Simulation summary

SevenNet-l3i5 (machine-learned potential) run on trigonal RhNi2Al3 (P-3m1, trigonal) finished: cell volume (Z = 1) = 75.94 Å³
WC run on monoclinic BeCd3Te3S (Cm, monoclinic) finished: cell volume (16 atoms) = 447.3 Å³
HSEsol run on tetragonal InSb (indium monoantimonide) (I4_1/amd, tetragonal) (remark: doubtful: it relaxed to a cell whose proportions differ from the given one's by over 8%) finished: cell volume = 206.5 Å³, number of atoms in the cell = 8
r²SCAN+rVV10 run on monoclinic Cu3SF (P2_1/m, monoclinic) finished: cell volume (10 atoms) = 151.5 Å³